monoclinic NaSrCrF₆ [P2₁/c] was studied in r2SCAN+U, where its magnetic moment equals 0.33 μB/atom. PbCr5S8 [C2/m] was studied in r2SCAN meta-GGA, where its magnetic moment equals 0.00 μB/atom. tetragonal Pd₈Mn [I4/mmm] was studied in r2SCAN+rVV10, where its magnetic moment equals 0.76 μB/atom. Within r2SCAN+rVV10, β-cristobalite-like carbon dioxide is found to have a magnetic moment of 0.00 μB/atom. Within r2SCAN+rVV10, orthorhombic W₂Cr₃Fe [Amm2] is found to have a magnetic moment of 0.44 μB/atom. tetragonal Ga₂SiTe [I4̄2d] was studied in HSE06 hybrid DFT, where its magnetic moment equals 0.00 μB/atom. Within r2SCAN meta-GGA, monoclinic BaSc₂O₄ [C2/c] is found to have a magnetic moment of 0.00 μB/atom. Within HSE06 hybrid DFT, tetragonal FeNi₅As [P4/mmm] (at 5 GPa) is found to have a magnetic moment of 0.74 μB/atom.